AgCuCdGeS4 in I-4, No. 82 / r2SCAN+rVV10 / unit cell volume: 335.8 Å³ / number of atoms in the cell: 16